Calculated properties

* tetragonal TiSnAs (P4/nmm): DFT-r2SCAN ε2^inter(0.5 eV) 44, ε2^inter(0.75 eV) 27, ε2^inter(1 eV) 19, ε2^inter(1.25 eV) 21, ε2^inter(1.5 eV) 21, ε2^inter(2 eV) 16
* tetragonal Ca5CuGa4 (P4/mmm): DFT-r2SCAN ε2^inter(3 eV) 7.5, ε2^inter(5 eV) 4.0
* rhombohedral Y2Mg3Zn3 (R3m): DFT-r2SCAN ε2^inter(3 eV) 17, ε2^inter(5 eV) 5.4
* Pd3Pt2Al (Cmmm): DFT-r2SCAN ε2^inter(3 eV) 11, ε2^inter(5 eV) 4.8
* trigonal As2Te (P-3m1): r2SCAN+rVV10 ε2^inter(3 eV) 15, ε2^inter(5 eV) 5.1
* tetragonal Sc2AuAl (P4/mmm): DFT-r2SCAN ε2^inter(0.5 eV) 30, ε2^inter(0.75 eV) 26, ε2^inter(1 eV) 30, ε2^inter(1.25 eV) 24, ε2^inter(1.5 eV) 23, ε2^inter(2 eV) 18
* hexagonal Ta4ZnAlC2 (P-6m2): DFT-r2SCAN ε2^inter(3 eV) 15, ε2^inter(5 eV) 8.9
* Zr3ZnGa3 (C2/m): DFT-r2SCAN ε2^inter(0.5 eV) 78, ε2^inter(0.75 eV) 38, ε2^inter(1 eV) 24, ε2^inter(1.25 eV) 21, ε2^inter(1.5 eV) 20, ε2^inter(2 eV) 17
* tetragonal MgRu2As2 (I4/mmm): DFT-r2SCAN ε2^inter(3 eV) 12, ε2^inter(5 eV) 12
* murchisite (Cr5S6): DFT-r2SCAN ε2^inter(3 eV) 6.0, ε2^inter(5 eV) 7.3
* hexagonal NbNiGa (P63/mmc): DFT-r2SCAN ε2^inter(0.5 eV) 35, ε2^inter(0.75 eV) 33, ε2^inter(1 eV) 32, ε2^inter(1.25 eV) 24, ε2^inter(1.5 eV) 22, ε2^inter(2 eV) 23
* rhombohedral Y8GeTe4S3 (R-3m): r2SCAN+rVV10 ε2^inter(0.5 eV) 43, ε2^inter(0.75 eV) 27, ε2^inter(1 eV) 9.1, ε2^inter(1.25 eV) 5.1, ε2^inter(1.5 eV) 6.9, ε2^inter(2 eV) 9.6